GGA-PBEsol run on tetragonal CdHgTe2 (space group #115) finished: lowest ω_opt(Γ) (< 0 if imaginary) = 24.88 cm⁻¹, mean phonon thermal conductivity κph at a temperature of 300 K = 1.947 W m⁻¹ K⁻¹, lattice contribution to the thermal conductivity normal to the c axis at 300 K = 1.974 W m⁻¹ K⁻¹, isotropic average of the lattice thermal conductivity tensor at 300 K in the absence of isotopic disorder = 1.956 W m⁻¹ K⁻¹
r2SCAN with HSE06 band edges run on orthorhombic InGa2N3 (space group #36), N_i (remark: further charges may be stable) finished: charge-state transition level (+3/+2) under the CBM = 2.13 eV, charge-state transition level (+2/+1) under the CBM = 1.73 eV, charge-state transition level (+1/0) referenced to the VBM = 1.73 eV, donor ionization energy (+1/0) = 0.44 eV
r2SCAN meta-GGA run on LaAl5 (space group P6/mmm) finished: ε at σ_max in tension = 28 %, ideal tensile strength along the c axis = 14.1 GPa
HSE06 hybrid DFT run on tetragonal Ni5SnSi (space group #123) finished: calculated energy gap = 0.00 eV
r2SCAN+D3(BJ) run on KClF6 (space group R-3) finished: lowest ω_opt(Γ) (< 0 if imaginary) = 73.69 cm⁻¹, mean clamped-ion dielectric constant = 2.515, n∞ (orientational average) = 1.586, birefringence Δn (ne − no) = 0.034
PET-OMat-S (machine-learned potential) run on La3PSe2 (space group Immm) finished: bulk modulus B = 67 GPa
HSE06 hybrid DFT run on Ba3ZnP2O (space group P4/mmm), at 1.5 GPa finished: unit-cell parameter a = 4.505 Å, c-axis lattice parameter = 10.40 Å, crystal density = 4.368 g/cm^3, mean NN distance = 2.479 Å, minimum first-shell distance around P = 2.191 Å, distance from P to its farthest first-shell neighbor = 2.191 Å
r2SCAN meta-GGA run on tetragonal FeNi12Si3 (space group #123) finished: d(log moment)/d(log volume) = 0.65, inverse volume compressibility = 231 GPa
MACE-MPA-0+D3(BJ) (machine-learned potential) run on BaSr3O8 (space group Immm) finished: formation enthalpy = -2.15 eV per atom
r2SCAN meta-GGA run on monoclinic Zr2RhGa (space group #11) finished: reflectance at 450 nm = 46 %, reflectance at 550 nm = 49 %, reflectance at 633 nm = 54 %, reflectance at 650 nm = 55 %
r2SCAN meta-GGA run on ScTiSb (space group P4/nmm) finished: mean atomic volume = 21.0 A^3/atom
r2SCAN meta-GGA run on rhombohedral CaLa2TiO6 (space group #148) finished: O 2p electron count per atom (filled states) = 4.9, centre of gravity of the occupied O 2p states with respect to the top of the valence band = -1.67 eV